Computed values

Compound, Space group, Method, Unscreened free-electron (Drude) plasma energy [eV], Smallest eigenvalue of the unscreened plasma frequency tensor [eV], Lowest plasmon energy [eV], −ε′/ε″ (633 nm), Solar energy absorption of an opaque layer [%], Luminous transmittance of a 10 nm thick film [%]
ordered Mg0.2Zn0.8, Cmcm, r2SCAN, 7.19, 5.70, 12.28, 1.2, 16, 11